Computed values

orthorhombic Ca1 Ni1 Si3 (Cmmm)
functional: DFT (r2SCAN)
cell volume: 333.0 Å³
number of atoms in the cell: 20

Pt3P (I-4)
functional: PET-OMat-S (machine-learned potential)
cell volume: 498.9 Å³
number of formula units Z: 8

monoclinic Cu2 Nd1 O4 (C2/c)
functional: r²SCANh
cell volume: 322.6 Å³
number of atoms in the cell: 28

triclinic Ge1 Li2 Mg1 S1 Se3 (P1)
functional: B3LYP
cell volume (Z = 1): 194.5 Å³